First-principles data

| formula | space group | method | result |
|---|---|---|---|
| Mg₅Sb₄Sr | P3̄m1 | r2SCAN+rVV10 | shear modulus 22.3 GPa; Young's modulus 57.5 GPa; Poisson ratio 0.29; density 4.14 g/cm³; hydrostatic bulk modulus 44.8 GPa; universal anisotropy index 0.34 |
| AgAsF6 | Fm-3m | r²SCAN | electrons per atom (filled shells, F 2p) 5.6; band centre from the valence band top (filled shells, F 2p) -4.28 eV |